| Formula | Space group | Functional | Remark | Total spin moment [μB per formula unit] |
|---|---|---|---|---|
| Fe3CoNi8 | P2/m | DFT (PBEsol) | another spin order may be lower | 15.20 |
| La2 O2 Te1 | P-3m1, No. 164 | r2SCAN meta-GGA | - | 0.00 |